Computed values

Compound & Theory & Remark & Result \\
\hline
LaYO3(110) on AlInN2(100) [wurtzite (11-20)] & r²SCAN+rVV10 & - & work of separation per unit area 2.42 J m⁻²; minimum distance across the interface d_min 1.77 Å; dipole potential step across the interface -2.60 eV \\
Fm-3m Co2FeSi(111) on P-6m2 WC(10-10), fit 4 & r²SCAN+rVV10 & - & work of separation per unit area 5.08 J m⁻²; minimum distance across the interface d_min 1.88 Å; work function of Co2FeSi minus that of WC -0.847 eV \\
SnS(100) on MoSe2(0001) & r²SCAN+rVV10 & - & work of separation per unit area 0.409 J m⁻²; minimum distance across the interface d_min 3.43 Å; dipole potential step across the interface -0.236 eV \\
R-3m KTbS2(0001) on Pnma SrV2O6(100) & r²SCAN+rVV10 & - & work of separation per unit area 0.32 J m⁻²; minimum distance across the interface d_min 2.76 Å; dipole potential step across the interface -3.89 eV \\
P6/mmm LaGa2(0001) on P4/mbm Nb3Si2(111) & r²SCAN+rVV10 & - & work of separation per unit area 3.16 J m⁻²; minimum distance across the interface d_min 2.38 Å; work function of LaGa2 minus that of Nb3Si2 0.28 eV \\
Ho(10-10) on PtP2(100) & r²SCAN+rVV10 & this method failed a lab check: work of separation & work of separation per unit area 3.96 J m⁻² \\
Zr(0001) on NaBiO3(0001) & r²SCAN+rVV10 & this method failed a lab check: work of separation & work of separation per unit area 7.77 J m⁻² \\
Fm-3m Pd(110) on Fd-3m La2Zr2O7(110) & r²SCAN+rVV10 & this method failed a lab check: work of separation & work of separation per unit area 1.17 J m⁻² \\
Pnnm In4Se3(100) on R-3m RbErS2(10-11) & r²SCAN+rVV10 & - & work of separation per unit area 0.62 J m⁻²; minimum distance across the interface d_min 2.53 Å; dipole potential step across the interface 1.98 eV \\
Ag(111) on cubic ZnS(111)A & r²SCAN+rVV10 & this method failed a lab check: work of separation & work of separation per unit area 0.840 J m⁻² \\
Zr3AlN(001) on Dy(10-11) & r²SCAN+rVV10 & - & work of separation per unit area 2.62 J m⁻²; minimum distance across the interface d_min 2.96 Å; work function of Zr3AlN minus that of Dy 0.64 eV \\
P6/mmm CoSn(10-10) on P63/mmc AgAlO2(11-20) & r²SCAN+rVV10 & this method failed a lab check: work of separation & work of separation per unit area 1.35 J m⁻² \\
VIr3(110) on RuAl(110) & r²SCAN+rVV10 & - & work of separation per unit area 5.06 J m⁻²; minimum distance across the interface d_min 2.42 Å; work function of VIr3 minus that of RuAl 0.0957 eV \\
Fm-3m Cu(111) on P6/mmm NdGa2(10-11), fit 2 & r²SCAN+rVV10 & - & work of separation per unit area 2.51 J m⁻²; minimum distance across the interface d_min 2.38 Å; work function of Cu minus that of NdGa2 1.05 eV \\
Fe3Al2Si4(010) on CoSi(110) & r²SCAN+rVV10 & - & work of separation per unit area 3.22 J m⁻²; minimum distance across the interface d_min 2.23 Å; work function of Fe3Al2Si4 minus that of CoSi -0.939 eV \\
BaS3(001) on Cs2HgO2(001) & r²SCAN+rVV10 & - & work of separation per unit area 0.166 J m⁻²; minimum distance across the interface d_min 3.68 Å; dipole potential step across the interface 1.47 eV \\
Li2Te(110) on CuInTe2(110) & r²SCAN+rVV10 & - & work of separation per unit area 0.80 J m⁻²; minimum distance across the interface d_min 2.62 Å; dipole potential step across the interface -0.63 eV \\
HfSiO4(100) on MoSe2(0001) & r²SCAN+rVV10 & - & work of separation per unit area 0.39 J m⁻²; minimum distance across the interface d_min 3.03 Å; dipole potential step across the interface 0.20 eV \\
CaF2(110) on Bi2Te2Se(0001), fit 2 & r²SCAN+rVV10 & - & work of separation per unit area 0.261 J m⁻²; minimum distance across the interface d_min 3.27 Å; dipole potential step across the interface 0.118 eV \\
Re(0001) coating on rock salt-structured TaC(001) & r²SCAN+rVV10 & - & interface separation energy 3.70 J m⁻²; effective work of adhesion min(W_sep, 2γ_metal) 3.70 J m⁻²; wetting angle 81.1 °; interlayer distance at the interface 1.64 Å \\
TiNiSn(110) on BaSnO3(110) & r²SCAN+rVV10 & - & work of separation per unit area 2.67 J m⁻²; minimum distance across the interface d_min 1.84 Å; dipole potential step across the interface -0.156 eV \\
BaAg2(011) on Cu3Al(100) & r²SCAN+rVV10 & - & work of separation per unit area 1.68 J m⁻²; minimum distance across the interface d_min 2.54 Å; work function of BaAg2 minus that of Cu3Al -2.62 eV \\
MoSe2(0001) on AlInN2(100) [wurtzite (11-20)] & r²SCAN+rVV10 & - & work of separation per unit area 0.46 J m⁻²; minimum distance across the interface d_min 3.03 Å; dipole potential step across the interface -0.14 eV \\
WSe2(0001) on ScAlN2(010) [wurtzite (10-10)], fit 2 & r²SCAN+rVV10 & - & work of separation per unit area 0.679 J m⁻²; minimum distance across the interface d_min 2.89 Å; dipole potential step across the interface 0.483 eV \\